Simulation summary

GaSeF in #58; r2SCAN+rVV10; b-axis hole effective mass 0.50 m_0; hole effective mass along the a axis 3.3 m_0; hole effective mass along the c axis 6.3 m_0
IrGaMnO₆ in #15; r2SCAN+U; vibrational contribution to the free energy at 50 K 72 meV per atom; vibrational contribution to the free energy at 100 K 71 meV per atom; vibrational contribution to the free energy at 200 K 63 meV per atom; vibrational contribution to the free energy at 298 K 49 meV per atom; vibrational contribution to the free energy at 600 K -28 meV per atom; vibrational contribution to the free energy at 1000 K -186 meV per atom
fingerite (V₆Cu₁₁O₂₆); r2SCAN+U; enthalpy of formation -1.56 eV/atom
WF₅ in #15; r2SCAN+U+rVV10; Curie point temperature 2.2 K; mean-field estimate of the ordering temperature 9.6 K; Θ_CW 9.6 K; spin wave (SW) bandwidth W_SW 10 meV; magnon stiffness constant D 2.9 meV Å²; micromagnetic exchange constant 0.01 pJ/m